Calculated properties

crystal & space group & functional & result \\
\hline
orthorhombic ScTi$_{2}$In & Ama2 & DFT-r2SCAN & unit cell volume (Z = 4) 321.8 Å³ \\
tetragonal Ba$_{3}$Sr$_{3}$Ge$_{2}$S$_{2}$ & P$\bar{4}$m2 & DFT-PBE & unit cell volume (10 atoms) 388.2 Å³; volume per atom 38.82 Å³ \\